First-principles data

When a (100) slab of B11 ZrAg (space group P4/nmm, tetragonal) (ZrAg termination above ZrAg) is calculated with r2SCAN, the outer atoms move out from slab middle (Zr) is -0.12 Å and the outer atoms move out from slab middle (Ag) is 0.00 Å. We ran r²SCAN+U on the (110) surface of CrO (space group Cccm) (ending in half a plane of Cr over CrO2) and found that its outer atoms move out from slab middle (Cr) is -0.85 Å. When a (001) slab of RhCuGa2 (space group Cmme, orthorhombic) (half a plane of Ga termination above Rh) is calculated with r2SCAN, the outer atoms move out from slab middle (Ga) is -0.24 Å. When a (101) slab of Ruddlesden-Popper Sr3Fe2O7 (half a plane of O termination above FeO, O and Sr) is calculated with r2SCAN, the outer atoms move out from slab middle (O) is -0.02 Å.